Simulation summary

r2SCAN gives BaSi₄O₉ (space group P321, #150) (remark: signs depend on the cell's orientation) an electrons' part of the Pockels coefficient (r11) of 0.21 pm/V and an electrons' part of the Pockels coefficient (r41) of 0.00 pm/V.
r2SCAN predicts that Al₃InP₄ (space group P4̄3m, #215) (remark: signs depend on the cell's orientation) has an electrons' part of the Pockels coefficient (r41) of -1.60 pm/V.